We ran DFT (r2SCAN) on tetragonal C1 Fe1 Hf1 Nb1 (I4mm) and found that its volume of the unit cell is 111.4 Å³, its number of atoms in the cell is 8 and its volume per atom is 13.92 Å³.

We ran hybrid DFT (HSE06) on Pb5SSe4 (Immm) and found that its unit cell volume is 575.5 Å³ and its number of formula units Z is 2.

We ran r2SCAN+D3(BJ)-ATM on orthorhombic B6 N1 P5 (Pmm2) and found that its volume of the conventional unit cell (Z = 1) is 127.1 Å³.

When Ge2ZrSiO6 (Pmm2) is calculated with DFT (PBEsol), the unit cell volume is 121.3 Å³ and the number of atoms in the cell is 10.

When MgAgAlSe3 (Cm) is calculated with PET-OMat-S+D3(BJ) (machine-learned potential), the unit cell volume is 297.8 Å³ and the number of formula units Z is 2.

We ran PBE+D3 on Tl4PbTe3 (I4/mcm) and found that its cell volume V (Z = 4) is 1024 Å³.

We ran DFT (r2SCAN) on monoclinic F3 Ge1 (P2₁/c) and found that its cell volume V is 472.0 Å³, its number of atoms in the cell is 32 and its volume per atom is 14.75 Å³.

We ran r2SCAN+D3 on gamma-Ag₂WO₄ (remark: D3 may have made this false) and found that its unit cell volume (56 atoms) is 803.6 Å³.